Computed values

Q: What does MACE-MPA-0 (machine-learned potential) give for MgLaPt (space group P4/nmm)?
A: The volume of the conventional unit cell is 141.9 Å³, the number of atoms in the cell is 6 and the volume per atom is 23.65 Å³.

Q: What does r2SCAN give for the Mn-Co-Ga compound MnCoGa (space group P-3m1)?
A: The unit cell volume (6 atoms) is 76.38 Å³.

Task: estimate the r2SCAN result for KNb2S4 (potassium niobium sulfide) (space group Imm2).
Answer: unit cell volume (Z = 2) 319.5 Å³

Q: What does PBE give for ScF3 (scandium fluoride) (space group Fm-3m)?
A: The volume of the conventional unit cell (Z = 4) is 153.2 Å³ and the volume per atom is 9.572 Å³.

Q: What does r²SCAN+U give for LiHgPu2O8 (space group Cmmm)?
A: The volume of the unit cell (Z = 2) is 333.8 Å³.

Q: What does r2SCAN give for the Pt-Co-Sn compound Pt5Co2Sn (space group I4/mmm)?
A: The unit cell volume (Z = 2) is 238.3 Å³.

Q: What does r2SCAN give for Ni2BH (space group I4/mcm)?
A: The cell volume V (16 atoms) is 112.3 Å³.

Q: What does r²SCAN+rVV10 give for TaBS (space group P-3m1)?
A: The unit-cell volume (Z = 2) is 84.18 Å³.

Task: estimate the BEEF-vdW result for Zr2N (space group P-3m1).
Answer: unit cell volume (Z = 1) 49.38 Å³

Task: estimate the PET-OMAD-S (machine-learned potential) result for Ba2SnGe5 (space group Amm2).
Answer: unit cell volume 411.7 Å³, number of formula units Z 2 and volume per atom 25.73 Å³

Q: What does PET-OMAD-S (machine-learned potential) give for the Li-Sc-In-Al compound LiScInAl (space group Pmmm) (remark: doubtful: it relaxed to a cell whose proportions differ from the given one's by over 8%)?
A: The volume of the conventional unit cell is 76.12 Å³, the number of formula units Z is 1 and the volume per atom is 19.03 Å³.

Q: What does PET-OMat-S (machine-learned potential) give for Sn2Ge2SSe3 (space group Cmmm)?
A: The unit cell volume is 394.7 Å³ and the number of atoms in the cell is 16.